Calculated properties

formula  space group  system  theory  remark  result
Ta₃NbAl₄  Pm, #6  -  HSE12+SOC  -  calculated E_gap 0.0 eV
Cu2Ga5O2N  Pmm2  -  r²SCAN  -  D_calc 5.77 g cm⁻³; energy relative to competing phases 308 meV per atom; E_coh per atom 3.82 eV per atom; D(EF) 0.16 per eV per atom
BaPdTe₂  I4̄m2, #119  -  r²SCAN  -  bulk elastic modulus 51 GPa
YPd2Ga  Pnma  -  r²SCAN  -  mean net atomic charge of Y from Bader analysis 1.76 e; mean net atomic charge of Pd from Bader analysis -0.93 e; mean net atomic charge of Ga from Bader analysis 0.09 e
KHTe  P2₁/m, #11  -  AFQMC  -  E_coh per atom 2.482 eV per atom
MgPt₅  Cmmm, #65  -  r²SCAN  -  shear modulus 86.8 GPa; modulus of elasticity in tension 231 GPa; Poisson's ratio 0.33; D_calc 18.2 g cm⁻³; K 226 GPa; universal elastic anisotropy index 0.39
Ti₂Nb₃W₅Si₈N₂₂  P6̄m2, #187  -  r²SCAN  -  mean atomic volume 10 Å3/atom
CrNi₂Pd  P4/mmm, #123  -  r²SCAN  -  saturation magnetic polarisation Js 0.19 T; P(EF) -15 %
B2 LiHg  -  -  r²SCAN  -  reflectivity for light of wavelength 450 nm 78 %; reflectivity for light of wavelength 550 nm 73 %; reflectivity for light of wavelength 633 nm 73 %; reflectivity for light of wavelength 650 nm 73 %
anticotunnite magnesium silicide(0 0 1) slab  -  terminated by Mg over Si  r²SCAN  -  shift of the outer Mg atoms toward the vacuum, relative to the slab midplane -0.24 Å
SrCaAl₄O₈  F4̄3m, #216  -  r2SCAN0  -  calculated E_gap 6.5 eV
LaZnAsN  R3m  -  r²SCAN  -  basal-plane ρλ 15.87 10⁻¹⁶ Ω m²; ρ × λ parallel to the c axis 21.50 10⁻¹⁶ Ω m²
Sr₀.₅Ti₀.₅O₀.₉₁N₀.₃₉ gate dielectric on GaN  -  -  r2SCAN with hybrid band edges  a learned potential made the glass  valence band offset (VBO, barrier for holes) -0.276 eV
TlInHfBr₆  P3̄1c, #163  -  r2SCAN+rVV10  -  convex hull distance ΔE_hull 67 meV per atom; E_coh per atom 3.52 eV per atom; D_calc 5.04 g cm⁻³; energy of formation including the spin-orbit interaction -1.211 eV per atom
TlMnFeCl₅  P1̄, #2  -  r2SCAN+U+rVV10  -  effective mass of holes at 28° to the ac-plane normal 2.9 m_0; hole effective mass at 6° from [111̄] 3.9 m_0; hole effective mass mh* at 21° from the (100) normal 5.9 m_0
Ag₂InGaTe₄  I4̄, #82  at a temperature of 300 K  r2SCAN+rVV10  -  frequency at which the normalised accumulated lattice thermal conductivity reaches 50% 18 1/cm; frequency at which the normalised accumulated lattice thermal conductivity reaches 90% 63 1/cm